Simulation summary

HSE06+D3 run on CdF₂H₆N₂ [C2/m] finished: strongest Raman line above 50 cm⁻¹ in HSE06 = 3399 cm⁻¹, scattering efficiency of the strongest Raman line above 50 cm⁻¹ in HSE06 = 96.3 10⁻⁹ per cm and steradian, scattering efficiency of all the Raman lines above 50 cm⁻¹, longitudinal ones aside, in HSE06 = 297.3 10⁻⁹ per cm and steradian, share of the strongest Raman line in the spectrum's area, in HSE06 = 32 %, highest vibration at Γ, without the longitudinal shift, in HSE06 = 3531 cm⁻¹